Simulation summary

r2SCAN run on ruthenium containing dissolved scandium finished: slope of the stacking-fault energy = -36.652 mJ/m² per at.%, stacking-fault energy of the pure metal = 702.062 mJ/m², volume added per dissolved atom = 4.903 Å³